Computed values

formula, theory, remark, result
NaCl(110) (Fm-3m)/Ba₂ZnAs₂(010) (Ibam) junction, r²SCAN+rVV10, -, separation work 0.49 J/m²; minimum distance across the interface d_min 2.83 Å; interface dipole potential step ΔV 0.32 eV
"Ta(110) (Im-3m)/DyCl₃(010) (Cmcm) junction, fit 2", r²SCAN+rVV10, this method failed a lab check: work of separation, separation work 0.394 J/m²